Simulation summary

Q: What does HSE06 + spin-orbit coupling give for free holes in Ba$_{2}$Mg$_{2}$P$_{3}$ in C2/m, monoclinic?
A: The 600 K Seebeck coefficient when doped to 1e+18 carriers per cubic centimeter is 596 uV/K, the 600 K Seebeck coefficient when doped to 1e+19 carriers per cubic centimeter is 398 uV/K, the 600 K Seebeck coefficient when doped to 1e+20 carriers per cubic centimeter is 203 uV/K and the 600 K Seebeck coefficient when doped to 1e+21 carriers per cubic centimeter is 24 uV/K.

Q: What does r2SCAN + spin-orbit coupling give for electrons in Sr2CaV2O8 in R-3m?
A: The 600 K Seebeck coefficient when doped to 1e+18 carriers per cubic centimeter is -766 uV/K, the 600 K Seebeck coefficient when doped to 1e+19 carriers per cubic centimeter is -568 uV/K, the 600 K Seebeck coefficient when doped to 1e+20 carriers per cubic centimeter is -370 uV/K and the 600 K Seebeck coefficient when doped to 1e+21 carriers per cubic centimeter is -175 uV/K.

Task: estimate the r2SCAN + spin-orbit coupling result for free holes in MgSSeZn in P3m1, trigonal.
Answer: 600 K Seebeck coefficient when doped to 1e+18 carriers per cubic centimeter 644 uV/K, 600 K Seebeck coefficient when doped to 1e+19 carriers per cubic centimeter 447 uV/K, 600 K Seebeck coefficient when doped to 1e+20 carriers per cubic centimeter 260 uV/K and 600 K Seebeck coefficient when doped to 1e+21 carriers per cubic centimeter 116 uV/K

Q: What does r2SCAN + spin-orbit coupling give for free holes in Al$_{2}$SeTe$_{3}$Zn in P1, triclinic?
A: The 600 K Seebeck coefficient when doped to 1e+18 carriers per cubic centimeter is 606 uV/K, the 600 K Seebeck coefficient when doped to 1e+19 carriers per cubic centimeter is 411 uV/K, the 600 K Seebeck coefficient when doped to 1e+20 carriers per cubic centimeter is 237 uV/K and the 600 K Seebeck coefficient when doped to 1e+21 carriers per cubic centimeter is 111 uV/K.

Q: What does r2SCAN + spin-orbit coupling give for free holes in Ga$_{13}$Nb$_{5}$ in Cmmm, orthorhombic (remark: The undoped crystal's own electrons and holes change the coefficient by 10 μV/K or more up to 10²¹ per cm³ at 300 K, up to 10²¹ at 600 K and up to 10²¹ at 900 K, and the second set's often at heavier doping and lower temperature too. Those values hang on the overlap, and on giving electrons and holes the same relaxation time. HSE06 gives these bands no gap)?
A: The 600 K Seebeck coefficient when doped to 1e+18 carriers per cubic centimeter is 22 uV/K, the 600 K Seebeck coefficient when doped to 1e+19 carriers per cubic centimeter is 22 uV/K, the 600 K Seebeck coefficient when doped to 1e+20 carriers per cubic centimeter is 22 uV/K and the 600 K Seebeck coefficient when doped to 1e+21 carriers per cubic centimeter is 21 uV/K.

Task: estimate the r2SCAN + spin-orbit coupling result for free holes in CO$_{7}$Sc$_{2}$Si in P-1, triclinic (remark: The holes are so heavy that they may hop rather than move in bands, which the calculation assumes).
Answer: 600 K Seebeck coefficient when doped to 1e+18 carriers per cubic centimeter 784 uV/K, 600 K Seebeck coefficient when doped to 1e+19 carriers per cubic centimeter 585 uV/K, 600 K Seebeck coefficient when doped to 1e+20 carriers per cubic centimeter 387 uV/K and 600 K Seebeck coefficient when doped to 1e+21 carriers per cubic centimeter 186 uV/K

Task: estimate the r2SCAN + spin-orbit coupling result for mobile electrons in B$_{6}$CLi in Amm2, orthorhombic.
Answer: 600 K Seebeck coefficient when doped to 1e+18 carriers per cubic centimeter -445 uV/K, 600 K Seebeck coefficient when doped to 1e+19 carriers per cubic centimeter -252 uV/K and 600 K Seebeck coefficient when doped to 1e+20 carriers per cubic centimeter -92 uV/K

Task: estimate the HSE result for mobile electrons in ordered Hf$_{0.875}$Ti$_{0.125}$O$_{2}$ in P-1, triclinic (remark: The electrons are so heavy that they may hop rather than move in bands, which the calculation assumes).
Answer: 600 K Seebeck coefficient when doped to 1e+18 carriers per cubic centimeter -794 uV/K, 600 K Seebeck coefficient when doped to 1e+19 carriers per cubic centimeter -595 uV/K, 600 K Seebeck coefficient when doped to 1e+20 carriers per cubic centimeter -397 uV/K and 600 K Seebeck coefficient when doped to 1e+21 carriers per cubic centimeter -195 uV/K

Q: What does r2SCAN + spin-orbit coupling give for free holes in As$_{2}$CaO$_{8}$Sn in C2/m, monoclinic?
A: The 600 K Seebeck coefficient when doped to 1e+18 carriers per cubic centimeter is 761 uV/K, the 600 K Seebeck coefficient when doped to 1e+19 carriers per cubic centimeter is 562 uV/K, the 600 K Seebeck coefficient when doped to 1e+20 carriers per cubic centimeter is 364 uV/K and the 600 K Seebeck coefficient when doped to 1e+21 carriers per cubic centimeter is 167 uV/K.

Q: What does HSE06 + spin-orbit coupling give for holes in MgCdSe2 in Pmc21?
A: The 600 K Seebeck coefficient when doped to 1e+18 carriers per cubic centimeter is 647 uV/K, the 600 K Seebeck coefficient when doped to 1e+19 carriers per cubic centimeter is 449 uV/K, the 600 K Seebeck coefficient when doped to 1e+20 carriers per cubic centimeter is 256 uV/K and the 600 K Seebeck coefficient when doped to 1e+21 carriers per cubic centimeter is 97 uV/K.

Q: What does HSE give for electrons in Ba2SmSbO6 in Fm-3m?
A: The 600 K Seebeck coefficient when doped to 1e+18 carriers per cubic centimeter is -461 uV/K, the 600 K Seebeck coefficient when doped to 1e+19 carriers per cubic centimeter is -268 uV/K, the 600 K Seebeck coefficient when doped to 1e+20 carriers per cubic centimeter is -118 uV/K and the 600 K Seebeck coefficient when doped to 1e+21 carriers per cubic centimeter is -79 uV/K.

Task: estimate the HSE06 + spin-orbit coupling result for mobile electrons in As$_{2}$K$_{4}$Zn in R-3m, rhombohedral.
Answer: 600 K Seebeck coefficient when doped to 1e+18 carriers per cubic centimeter -410 uV/K, 600 K Seebeck coefficient when doped to 1e+19 carriers per cubic centimeter -219 uV/K and 600 K Seebeck coefficient when doped to 1e+20 carriers per cubic centimeter -74 uV/K

Q: What does HSE06 + spin-orbit coupling give for free holes in AsCuMg in P4/nmm, tetragonal?
A: The 600 K Seebeck coefficient when doped to 1e+18 carriers per cubic centimeter is 123 uV/K, the 600 K Seebeck coefficient when doped to 1e+19 carriers per cubic centimeter is 237 uV/K, the 600 K Seebeck coefficient when doped to 1e+20 carriers per cubic centimeter is 163 uV/K and the 600 K Seebeck coefficient when doped to 1e+21 carriers per cubic centimeter is 46 uV/K.

Task: estimate the r2SCAN + spin-orbit coupling result for free holes in lanthanum metaphosphate in C222$_{1}$, orthorhombic.
Answer: 600 K Seebeck coefficient when doped to 1e+18 carriers per cubic centimeter 774 uV/K, 600 K Seebeck coefficient when doped to 1e+19 carriers per cubic centimeter 576 uV/K, 600 K Seebeck coefficient when doped to 1e+20 carriers per cubic centimeter 377 uV/K and 600 K Seebeck coefficient when doped to 1e+21 carriers per cubic centimeter 175 uV/K

Task: estimate the r2SCAN + spin-orbit coupling result for free holes in AsAuO$_{3}$ in C2/m, monoclinic (remark: The undoped crystal's own electrons and holes change the coefficient by 10 μV/K or more up to 10²⁰ per cm³ at 300 K, up to 10²⁰ at 600 K and up to 10²¹ at 900 K, and the second set's often at heavier doping and lower temperature too. Those values, of which some even have their sign reversed, hang on the overlap, and on giving electrons and holes the same relaxation time. r2SCAN can close a real gap. HSE06 gives these bands a gap of 0.30 eV).
Answer: 600 K Seebeck coefficient when doped to 1e+18 carriers per cubic centimeter -9 uV/K, 600 K Seebeck coefficient when doped to 1e+19 carriers per cubic centimeter -4 uV/K, 600 K Seebeck coefficient when doped to 1e+20 carriers per cubic centimeter 41 uV/K and 600 K Seebeck coefficient when doped to 1e+21 carriers per cubic centimeter 56 uV/K

Task: estimate the r2SCAN + spin-orbit coupling result for free holes in Al$_{2}$O$_{6}$W in P4$_{2}$/mnm, tetragonal.
Answer: 600 K Seebeck coefficient when doped to 1e+18 carriers per cubic centimeter 650 uV/K, 600 K Seebeck coefficient when doped to 1e+19 carriers per cubic centimeter 452 uV/K, 600 K Seebeck coefficient when doped to 1e+20 carriers per cubic centimeter 258 uV/K and 600 K Seebeck coefficient when doped to 1e+21 carriers per cubic centimeter 93 uV/K

Task: estimate the r2SCAN + spin-orbit coupling result for mobile electrons in AsCuNa$_{2}$ in Cmcm, orthorhombic (remark: The undoped crystal's own electrons and holes change the coefficient by 10 μV/K or more up to 10¹⁸ per cm³ at 900 K, and the second set's often at heavier doping and lower temperature too. Those values hang on the gap, and on giving electrons and holes the same relaxation time. r2SCAN usually makes a gap too narrow. HSE06 gives these bands a gap of 1.27 eV).
Answer: 600 K Seebeck coefficient when doped to 1e+18 carriers per cubic centimeter -542 uV/K, 600 K Seebeck coefficient when doped to 1e+19 carriers per cubic centimeter -349 uV/K, 600 K Seebeck coefficient when doped to 1e+20 carriers per cubic centimeter -180 uV/K and 600 K Seebeck coefficient when doped to 1e+21 carriers per cubic centimeter -66 uV/K

Q: What does HSE06 + spin-orbit coupling give for free holes in Cu$_{4}$Te$_{4}$Ti in I-42m, tetragonal?
A: The 600 K Seebeck coefficient when doped to 1e+18 carriers per cubic centimeter is 634 uV/K, the 600 K Seebeck coefficient when doped to 1e+19 carriers per cubic centimeter is 437 uV/K, the 600 K Seebeck coefficient when doped to 1e+20 carriers per cubic centimeter is 255 uV/K and the 600 K Seebeck coefficient when doped to 1e+21 carriers per cubic centimeter is 128 uV/K.

Task: estimate the HSE06 + spin-orbit coupling result for mobile electrons in Ag$_{2}$CaTe$_{2}$ in P-3m1, trigonal.
Answer: 600 K Seebeck coefficient when doped to 1e+18 carriers per cubic centimeter -346 uV/K, 600 K Seebeck coefficient when doped to 1e+19 carriers per cubic centimeter -165 uV/K and 600 K Seebeck coefficient when doped to 1e+20 carriers per cubic centimeter -54 uV/K

Q: What does r2SCAN + spin-orbit coupling give for free holes in calcite-type aluminum orthoborate?
A: The 600 K Seebeck coefficient when doped to 1e+18 carriers per cubic centimeter is 770 uV/K, the 600 K Seebeck coefficient when doped to 1e+19 carriers per cubic centimeter is 572 uV/K, the 600 K Seebeck coefficient when doped to 1e+20 carriers per cubic centimeter is 375 uV/K and the 600 K Seebeck coefficient when doped to 1e+21 carriers per cubic centimeter is 194 uV/K.

Q: What does HSE06 + spin-orbit coupling give for free holes in Bi$_{2}$Pt$_{3}$Se$_{2}$ in I2$_{1}$3, cubic?
A: The 600 K Seebeck coefficient when doped to 1e+18 carriers per cubic centimeter is -10 uV/K, the 600 K Seebeck coefficient when doped to 1e+19 carriers per cubic centimeter is -10 uV/K, the 600 K Seebeck coefficient when doped to 1e+20 carriers per cubic centimeter is -10 uV/K and the 600 K Seebeck coefficient when doped to 1e+21 carriers per cubic centimeter is -9 uV/K.

Q: What does r2SCAN + spin-orbit coupling give for free holes in BiCaO$_{6}$SrY in P-1, triclinic?
A: The 600 K Seebeck coefficient when doped to 1e+18 carriers per cubic centimeter is 825 uV/K, the 600 K Seebeck coefficient when doped to 1e+19 carriers per cubic centimeter is 627 uV/K, the 600 K Seebeck coefficient when doped to 1e+20 carriers per cubic centimeter is 429 uV/K and the 600 K Seebeck coefficient when doped to 1e+21 carriers per cubic centimeter is 235 uV/K.

Q: What does r2SCAN + spin-orbit coupling give for free holes in Ba$_{3}$O$_{9}$Sb$_{2}$Sr in P-1, triclinic (remark: The holes are so heavy that they may hop rather than move in bands, which the calculation assumes)?
A: The 600 K Seebeck coefficient when doped to 1e+18 carriers per cubic centimeter is 788 uV/K, the 600 K Seebeck coefficient when doped to 1e+19 carriers per cubic centimeter is 589 uV/K, the 600 K Seebeck coefficient when doped to 1e+20 carriers per cubic centimeter is 391 uV/K and the 600 K Seebeck coefficient when doped to 1e+21 carriers per cubic centimeter is 193 uV/K.

Q: What does r2SCAN + spin-orbit coupling give for holes in Ge4SiS6 in Cc?
A: The 600 K Seebeck coefficient when doped to 1e+18 carriers per cubic centimeter is 672 uV/K, the 600 K Seebeck coefficient when doped to 1e+19 carriers per cubic centimeter is 474 uV/K, the 600 K Seebeck coefficient when doped to 1e+20 carriers per cubic centimeter is 278 uV/K and the 600 K Seebeck coefficient when doped to 1e+21 carriers per cubic centimeter is 96 uV/K.